Within DFT-r2SCAN, Y6ScZn2 in C2/m is found to have an avg. Bader vol. (Y) of 27.0 Å3, an avg. Bader vol. (Sc) of 16.8 Å3 and an avg. Bader vol. (Zn) of 32.5 Å3. Within r²SCAN+U, Pb2MnWO6 in Fm-3m is found to have an avg. Bader vol. (Pb) of 20.1 Å3, an avg. Bader vol. (Mn) of 9.0 Å3, an avg. Bader vol. (W) of 8.2 Å3 and an avg. Bader vol. (O) of 12.6 Å3. Ca6N3I2Cl in P-3m1 was studied in DFT-r2SCAN, where its avg. Bader vol. (Ca) equals 13.6 Å3, its avg. Bader vol. (N) equals 22.5 Å3, its avg. Bader vol. (I) equals 39.5 Å3 and its avg. Bader vol. (Cl) equals 29.9 Å3. Zr7Rh3 in P63mc was studied in DFT-r2SCAN, where its avg. Bader vol. (Zr) equals 18.2 Å3 and its avg. Bader vol. (Rh) equals 27.2 Å3. C7H7N5 in P21/c was studied in r²SCAN+rVV10, where its avg. Bader vol. (C) equals 8.9 Å3, its avg. Bader vol. (H) equals 5.4 Å3 and its avg. Bader vol. (N) equals 15.1 Å3. Within DFT-r2SCAN, Ca2AlSi2 in Immm is found to have an avg. Bader vol. (Ca) of 14.4 Å3, an avg. Bader vol. (Al) of 17.4 Å3 and an avg. Bader vol. (Si) of 31.1 Å3. Sc2MgSn3 in C2/c was studied in DFT-r2SCAN, where its avg. Bader vol. (Sc) equals 13.0 Å3, its avg. Bader vol. (Mg) equals 7.7 Å3 and its avg. Bader vol. (Sn) equals 34.6 Å3. Within DFT-r2SCAN, Ba6Pd2P in Pnnm is found to have an avg. Bader vol. (Ba) of 45.5 Å3, an avg. Bader vol. (Pd) of 49.7 Å3 and an avg. Bader vol. (P) of 44.7 Å3.